wurtzite zinc oxide, Si–vacancy complex (SiZn–VZn) | r²SCAN | (+2/+1) double donor level above the valence band -0.46 eV | (+1/0) donor level above the valence band -0.02 eV